First-principles data

| crystal | space group | system | functional | remark | result |
|---|---|---|---|---|---|
| Ba2Pt6GeSi | C2/m | - | r2SCAN | metallic, and in good metals electrons carry most of the heat | B/G 3.13; compressional wave velocity 3.71 km s⁻¹; transverse wave speed cT 1.76 km s⁻¹; mean sound velocity vm 1.98 km s⁻¹; Debye temperature (ΘD) 212 K; minimum lattice thermal conductivity κ_min 0.52 W m-1 K-1 |
| AlZnPt₂Co₂Ti₂ | P-4m2, tetragonal | - | r2SCAN | - | elastic modulus c11 322 GPa; elastic modulus c12 82.8 GPa; elastic modulus c13 156 GPa; elastic modulus c33 247 GPa; elastic modulus c44 124 GPa; elastic modulus c66 47.4 GPa |
| Al₃MnSc₄ | Pmmm, orthorhombic | - | r2SCAN | - | manganese electric field gradient (Vzz) -1.48 ×10²¹ V/m²; Mn quadrupolar asymmetry parameter ηQ 0.11; magnitude of CQ(Mn) 11.8 MHz; frequency of the uppermost Mn NQR line 3.54 MHz |
| In₂CaF₈ | C2/m, monoclinic | In-on-Ca antisite | r²SCAN with HSE06 band edges | - | FWHM at 300 K of the luminescence from hole capture by a centre of charge 0 0.69 eV |
| lithium niobate-type zinc metagermanate | - | - | HSE06 | - | lattice parameter a 5.018 Å; lattice parameter c 13.06 Å; calculated density 6.508 g/cc; nearest-neighbor distance averaged over all atoms 1.892 Å; minimum first-shell distance around Zn 1.986 Å; maximum first-shell Zn–neighbour separation r_max 1.986 Å |
| SnAs (tin monoarsenide) | R3m, rhombohedral | 2D sheet, 1 layer thick | HSE06+D3(BJ) | - | calculated VBM–CBM gap 1.87 eV |
| AlGa₃As₂Sb₂ | Pmm2, orthorhombic | under biaxial strain of -0.8% in the (100) plane | TPSSh | - | calculated smallest valence-to-conduction band gap at the same k-point 0.814 eV |
| TaRu3 | I4/mmm | - | PBEsol+SOC | - | dimensionless electron–phonon coupling (EPC) strength λ 0.67; relative contribution of the three lowest phonon branches to λ 16 %; superconducting critical temperature Tc 4.5 K; anisotropic superconducting transition temperature 4.9 K; Tc (McMillan) 4.8 K; Tc (Allen-Dynes) 4.9 K |